crystal & space group & functional & result \\
\hline
Y$_{5}$Pb$_{3}$ & P6$_{3}$/mcm, #193 & r²SCAN & Bader volume averaged over Y sites 20.9 Å3; Bader volume averaged over Pb sites 43.6 Å3 \\
WO$_{3}$ & P$\bar{4}$2$_{1}$m, #113 & r²SCAN & Bader volume averaged over W sites 9.0 Å3; Bader volume averaged over O sites 14.9 Å3 \\